{"formula": "Ti3NbRu2", "sg": "P4/mmm, #123", "case": "at the lattice parameters of Ti3NbCo2", "xc": "PBEsol", "K0 [GPa]": 249}
{"formula": "Sr6Sn2NF", "sg": "Fm-3m, #225", "xc": "r²SCAN+rVV10", "K0 [GPa]": 43}